CrFeAl4 (P4/mmm) by DFT-r2SCAN -> volume of the unit cell (Z = 1) 80.04 Å³
wilkmanite (Ni3Se4) by DFT-r2SCAN -> volume of the unit cell 232.3 Å³, number of formula units Z 2
NiIr2 (P-3m1) by r2SCAN+rVV10 -> volume of the unit cell 39.16 Å³, number of formula units Z 1, volume per atom 13.05 Å³
TiZr2N3 (P63/mmc) by DFT-r2SCAN -> volume of the unit cell (Z = 2) 159.1 Å³, volume per atom 13.26 Å³
LiBaGaF6 (F-43m) by DFT-PBE -> volume of the unit cell (Z = 4) 515.9 Å³
PdNi2Sn4 (P-1) by DFT-PBEsol -> volume of the unit cell (Z = 1) 128.9 Å³
C10H16Cl5Cu3N4Se2 (C2/c) by r2SCAN+rVV10 -> volume of the unit cell 1928 Å³, number of atoms in the cell 160
Si5Ge7 (P3) by DFT-PBE -> volume of the unit cell (Z = 1) 266.3 Å³
CuPdAg4 (C2/m) by DFT-r2SCAN -> volume of the unit cell (Z = 2) 191.1 Å³, volume per atom 15.93 Å³
NaTl-type LiCd by DFT-PBE -> volume of the unit cell (16 atoms) 300.8 Å³
InGaAs2 (P3m1) by DFT-PBE -> volume of the unit cell (4 atoms) 106.8 Å³
PbCu12Zn6Ge5S24 (C2) by r2SCANh -> volume of the unit cell 1854 Å³, number of atoms in the cell 96